orthorhombic TiAg (Pmma, orthorhombic), +1.2% biaxial strain in the (010) plane; LDA; magnetic moment 0.10 μB per atom
monoclinic Na₂S₄O₆·2H₂O (C2, monoclinic); r2SCAN; energy above hull 40 meV/atom; cohesive energy 3.85 eV/atom; density 2.12 g/cm³
triclinic SrMoF₆ (P1̄, triclinic); r2SCAN+U; nearest neighbours (Mo–F) 1.94 Å; nearest neighbours (Sr–F) 2.65 Å
rhombohedral Ba₂LaIr₃O₁₂ (R3̄m, rhombohedral); r2SCAN; magnetic moment 0.00 μB per atom
Fm-3m Al(100) on Fd-3m ZnRh2O4(100); r2SCAN+rVV10 with HSE06 band edges (remark: this method failed a lab check: a barrier's change between two metals on one substrate); electron barrier 1.16 eV; hole barrier 1.78 eV
orthorhombic Mn₃Co₂PtIr₂ (Fmm2, orthorhombic); r2SCAN (remark: not the ground state); magnetic moment 0.00 μB per atom
Al3N2As (I-4m2); r2SCAN; bulk modulus 143 GPa
La5PdAu2 (Pbam); r2SCAN; width of hyperbolic range 0.00 eV; mean interband ε2 from 800 to 2500 nm 49
Rb3UPu2S6 (C2/m); r2SCAN+rVV10; magnetic moment 1.08 μB per atom
monoclinic Co₂NiSi₃P₆ (C2, monoclinic), +2.4% biaxial strain in the (010) plane; HSE06; volume 16.6 Å³ per atom
CaLaZn4 (F-43m); r2SCAN; electrons per atom (filled shells, La 5d) 3.3; band centre from the Fermi level (filled shells, La 5d) -1.75 eV; electrons per atom (filled shells, La 4f) 0.2; band centre from the Fermi level (filled shells, La 4f) -0.93 eV; electrons per atom (filled shells, Zn 3d) 10; band centre from the Fermi level (filled shells, Zn 3d) -7.22 eV
orthorhombic GeS (Fddd, orthorhombic); r2SCAN; field gradient Vzz (Ge) -8.39 ×10²¹ V/m²; field gradient's asymmetry (Ge) 0.93; quadrupole coupling size (Ge) 39.8 MHz; highest NQR line (Ge) 6.14 MHz; field gradient Vzz (S) -1.10 ×10²¹ V/m²; field gradient's asymmetry (S) 0.99
orthorhombic Y₄Ni₂C₅ (Pmm2, orthorhombic); r2SCAN; unscreened plasma energy of free electrons 2.52 eV; least unscreened plasma energy over polarisations 0.91 eV; lowest plasmon 15.85 eV; sunlight absorbed by an opaque piece 56 %; daylight through a 10 nm film 34 %; width of hyperbolic range 0.24 eV
triclinic C₂₀H₁₆N₄O₄ (P1̄, triclinic); r2SCAN+rVV10; electrons per atom (filled shells, N 2p) 3.3; band centre from the valence band top (filled shells, N 2p) -6.68 eV
rhombohedral CaBi₂FeO₆ (R3, rhombohedral); HSE06; electronic permittivity 6.52; refractive index 2.55; birefringence 0.185; reflectance below the gap 0.191; electronic polarisability 21.6 Å³ per formula unit
α-SrCN₂, La-on-Sr substitution (La_{Sr}), in the growth that favours it most; r2SCAN with HSE06 band edges; formation energy with Fermi level at valence band top (charge +1) -2.77 eV; formation energy with Fermi level at valence band top (charge -1) 5.35 eV
orthorhombic MgGaO(BO₃) (Pnma, orthorhombic), at 600 K; r2SCAN; lattice thermal conductivity 4.2 W/(m K); isotopically pure lattice thermal conductivity 4.3 W/(m K); lattice thermal conductivity in 100 nm grains 3.3 W/(m K); lattice thermal diffusivity 1.1 mm²/s; isochoric heat capacity 3.81 MJ/(m³ K); heat capacity weighted anharmonic linewidth percent of frequency 4.1
orthorhombic LiSb₃O₄Cl₂ (Amm2, orthorhombic), (100) surface; r2SCAN+rVV10; surface energy 0.66 J/m²
monoclinic Pd₂O₃ (C2/m, monoclinic); HSE06; calculated least direct gap 0.67 eV
rhombohedral Ca₂Pd₃Ga (R3̄m, rhombohedral); WC (remark: doubtful: it includes the strain energy of another functional's geometry); formation energy -0.80 eV per atom
tetragonal LaMgPtGe₂ (I4̄m2, tetragonal), (103) surface, Mg-terminated, with Ge beneath; r2SCAN; work function 3.48 eV
monoclinic Tl₃Sr₂PaSe₆ (C2/m, monoclinic); r2SCAN+rVV10 shifted to the HSE06 gap; refractive index at 589 nm (along a) 2.72; refractive index at 589 nm (along b) 2.73; refractive index at 589 nm (perpendicular to the ab plane) 2.89
hexagonal ordered Hf₀.₅Zr₀.₅As (P6₃mc, hexagonal); r2SCAN; electrons per atom (filled shells, Hf 5d) 3.1; electrons per atom (filled shells, Zr 4d) 3.1; band centre from the Fermi level (filled shells, Zr 4d) -3.11 eV; electrons per atom (filled shells, As 4s) 1.5; band centre from the Fermi level (filled shells, As 4s) -11.95 eV; electrons per atom (filled shells, As 4p) 3.8
tetragonal Sr₂AlTaO₆ (I4/m, tetragonal); HSE06; lowest optical phonon at the zone centre (negative if imaginary) 45.74 cm⁻¹